formula	space group	theory	density [g/cm³]	energy above competing phases [meV/atom]	cohesive energy [eV/atom]
CrPSe3	Cmc21	r²SCAN	4.59	29	3.34